Calculations on Li4HfPtO6 (#5) with HSE06 yield a mixing enthalpy with respect to C2/m Li2PtO3 and C2/m Li2HfO3 of 1.527 meV/atom.